First-principles data

Compound; Functional; Shortest interfacial contact distance [Å]; Interface dipole potential [eV]
CaP(10-10) with a RuO2(100) overlayer; r2SCAN+rVV10; 1.64; 2.62